Simulation summary

At the r2SCAN+rVV10 level, LaMgSb2 in P4/nmm shows a colour CIELAB (L*) of 66, a colour CIELAB (a*) of 1, a colour CIELAB (b*) of -12 and a colour CIELAB (C*) of 12. According to r2SCAN meta-GGA, Sr2Zn4InAl3 in P-4m2, #115 has a field gradient Vzz (Sr) of 2.30 ×10²¹ V/m², a field gradient's asymmetry (Sr) of 0.14, a quadrupole coupling size (Sr) of 16.9 MHz, a highest NQR line (Sr) of 2.82 MHz, a field gradient Vzz (In) of -5.87 ×10²¹ V/m² and a field gradient's asymmetry (In) of 0.00. According to r2SCAN meta-GGA, Ca2YCu4Ge4 in Immm, #71 has an elastic constant (C11) of 170 GPa, an elastic constant (C12) of 55.6 GPa, an elastic constant (C13) of 41.5 GPa, an elastic constant (C22) of 167 GPa, an elastic constant (C23) of 48.7 GPa and an elastic constant (C33) of 164 GPa. At the PBEsol+DMFT level, Ca3Co4Ga2 in C2/m, #12 shows a largest lasting moment of a d shell in the paramagnet of 0.638 μB, a largest instantaneous moment of a d shell of 1.482 μB and a mass enhancement of the quasiparticles of 2.183. At the r2SCAN meta-GGA level, Sr5V3O12F in P63/m shows an isochoric specific heat at 298 K of 0.508 J/(g K). At the r2SCAN meta-GGA level, Zr5MoRu4 in P4/mmm shows a mean interband ε2 from 800 to 2500 nm of 31. According to DFT (PBEsol), Nb3GaAl8 in Immm has a volume of 16 Å³ per atom. According to r2SCAN+U+rVV10, PbFe2I8 in C2/m, #12 has an electron density of states mass of 8.3 m_e, an effective density of conduction states at 300 K of 6e+20 per cm³, a distance to the next conduction band of its spin of 0.00 eV, a hole mass of 3.1 m_e, a hole density of states mass of 5.2 m_e and an effective density of valence states at 300 K of 3e+20 per cm³.